DFT results

At the DFT (r2SCAN) level, Tl16Hg7WTe16 [P1] shows a unit cell volume (40 atoms) of 1398 Å³.
According to DFT (r2SCAN), BaRu2P2 [I4/mmm, #139] has a unit cell volume of 199.3 Å³ and a number of formula units Z of 2.
At the HSE06+D3 level, K2Mn(SO4)2·2H2O [P-1, #2] (remark: D3 may have made this false) shows a cell volume V of 442.3 Å³, a number of atoms in the cell of 38 and a volume per atom of 11.64 Å³.
At the DFT (r2SCAN) level, K2SiO3 [Cmcm, #63] shows a unit cell volume (24 atoms) of 396.2 Å³.
According to vdW-DF2, Sr2Ir2InSi [P4mm] has a cell volume (6 atoms) of 156.3 Å³.
At the DFT (r2SCAN) level, InSi32Sb8 [R-3m] shows a volume of the unit cell (hexagonal axes, 123 atoms) of 3014 Å³.
At the r2SCAN+rVV10 level, Tl2SeBr6 [I4/m, #87] shows a volume of the unit cell (Z = 2) of 545.8 Å³ and a volume per atom of 30.32 Å³.
According to rev-vdW-DF2, SrCaSbI [R3m, #160] has a unit-cell volume (hexagonal axes) of 437.8 Å³ and a number of formula units Z of 3.
At the WC level, Pt [Fm-3m] shows a volume of the unit cell (4 atoms) of 60.51 Å³.
At the PET-OMAD-S (machine-learned potential) level, La2SeO5 [Aem2, #39] shows a unit cell volume of 1105 Å³, a number of formula units Z of 8 and a volume per atom of 17.27 Å³.
According to MACE-MPA-0 (machine-learned potential), CrRu2MoN4 [P3m1, #156] has a unit cell volume of 78.31 Å³ and a number of formula units Z of 1.
According to DFT (PBE), NaFe4BiO8 [R3m, #160] (remark: not the ground state) has a volume of the conventional unit cell (hexagonal axes) of 496.4 Å³ and a number of formula units Z of 3.
At the PBEsol+D3 level, Ca2AgCuP2 [P-6m2, #187] shows a cell volume of 111.5 Å³ and a number of atoms in the cell of 6.
At the AM05 level, RbAgPbF6 [P312] shows a unit cell volume of 190.7 Å³ and a number of formula units Z of 1.
At the DFT (r2SCAN) level, YMn2Ga2C [P4/mmm, #123] shows a conventional cell volume (6 atoms) of 89.72 Å³.
According to PET-OMat-S (machine-learned potential), Cs6Au2I3Br [C2] has a unit-cell volume of 1345 Å³, a number of atoms in the cell of 24 and a volume per atom of 56.03 Å³.
At the r2SCAN+U level, Mn2V4O13 [C2, #5] shows a volume of the unit cell of 816.6 Å³ and a number of formula units Z of 2.
At the MS2 level, Co3Al2Si3O12 [Ia-3d] shows a cell volume (Z = 8) of 1493 Å³.
At the DFT (r2SCAN) level, TiSi2O6 [C2/m] shows a unit cell volume (72 atoms) of 874.1 Å³.
At the DFT (PBEsol) level, Sn3PbTe4 [Pm-3m, #221] shows a unit cell volume of 252.8 Å³ and a number of formula units Z of 1.
At the r2SCAN+D3(BJ) level, CsCd2BO3Cl2 [R32, #155] shows a conventional cell volume (hexagonal axes, 27 atoms) of 716.8 Å³.
At the PET-OMat-S (machine-learned potential) level, In2NSb [R3m, #160] shows a conventional cell volume (hexagonal axes, 12 atoms) of 295.8 Å³ and a volume per atom of 24.65 Å³.
According to MACE-MPA-0 (machine-learned potential), orthorhombic InS [Pnnm] has a volume of the unit cell of 199.4 Å³, a number of formula units Z of 4 and a volume per atom of 24.92 Å³.
At the DFT (PBE) level, ordered Ga0.25Al0.75N [Cm, #8] shows a volume of the unit cell of 174.6 Å³, a number of atoms in the cell of 16 and a volume per atom of 10.91 Å³.